Computed values

M08-SO gives monoclinic In₃Ga₄AlSb₈ (Cm) a calculated widest band gap in the vicinity of the Fermi level of 1.553 eV and a calculated occupied-unoccupied gap of 1.553 eV. N12 predicts that the neutral V_S defect (next to 2 Hf and 1 Ti) in monoclinic HfTiS₄ (P2₁/m) (supercell size: 36 atoms) has a calculated widest band gap in the vicinity of the Fermi level of 0.738 eV and a calculated occupied-unoccupied gap of 0.000 eV.